## Ba3Sr3As4P2 (P-62m)
r²SCAN with spin–orbit coupling results
spin-splitting energy ΔE (VB): 0.00 meV
coefficient α of the SOC-induced valence-band spin splitting: 0.06 eV Å
spin-orbit-induced spin splitting in the conduction band: 0.00 meV

## KClF (I4/mmm)
DFT (r2SCAN) results
ω_max(Γ) of the simulation cell: 439.5 cm^-1

## Ti₂SiGe (Amm2)
DFT (PBEsol) results
lowest zone-center optical phonon frequency (negative if imaginary): 144.4 cm^-1
total EPC strength λ: 0.133
electronic MFP λe (T = 300 K): 14.23 nm

## SrNpVO₆ (P312)
r²SCAN+U results
size of the V NMR quadrupolar coupling CQ: 12.3 MHz
highest nuclear quadrupole resonance frequency of vanadium: 2.63 MHz
main component Vzz of the EFG tensor at O: -2.35 ×10²¹ V/m²
ηQ(O): 0.82
size of the O NMR quadrupolar coupling CQ: 1.45 MHz
highest nuclear quadrupole resonance frequency of oxygen: 0.397 MHz

## monoclinic potassium hexabromotellurate(IV) (P2₁/c)
r²SCAN and r²SCAN+rVV10 results
static relative permittivity: 7

## Nb₃VMo (C2/m)
DFT (r2SCAN) results
main component Vzz of the EFG tensor at V: -0.66 ×10²¹ V/m²
ηQ(V): 0.41
size of the V NMR quadrupolar coupling CQ: 0.835 MHz
highest nuclear quadrupole resonance frequency of vanadium: 0.176 MHz
main component Vzz of the EFG tensor at Mo: 0.94 ×10²¹ V/m²
ηQ(Mo): 0.71

## lead manganite (P2/c)
hybrid DFT (HSE06) results
maximum absolute site-projected moment within Mn spheres: 3.02 μ_B
maximum absolute site-projected moment within O spheres: 0.15 μ_B

## W₂SeTe₃ (Pmc2₁)
r²SCAN+rVV10 results
lattice parameter a: 3.477 Å
cell parameter along the b axis: 6.018 Å
length of lattice vector c: 14.07 Å
D_calc: 9.355 g/cm^3
mean distance to the closest neighbouring atom: 2.628 Å
average interlayer spacing: 7.036 Å